First-principles data

With HSE06, we obtain for CaCdSSe [P3m1] a bulk modulus in HSE06 of 37 GPa, a shear modulus in HSE06 of 12 GPa and a Young's modulus in HSE06 of 32 GPa.